Compound; Space group; Case; Theory; Binding energy of an extra nickel atom to the host lattice [eV]; Relaxation volume of one Ni interstitial [Å^3]; M_tot(host cell + one Ni atom) − M_tot(host cell) [μB]
Ta2Ge; Pnma; interstitial Ni atom; DFT-LDA; -1.77; 13.1; 0.00